Ta$_3$O$_6$N in Cm; HSE06 with spin-orbit coupling where it matters, at 300 K; n-type DOS effective mass m$_d$* at the HSE06 level: 1.07 m_0
stannous fluoride in P4$_1$2$_1$2; HSE06 with spin-orbit coupling where it matters, at 300 K; n-type DOS effective mass m$_d$* at the HSE06 level: 1.66 m_0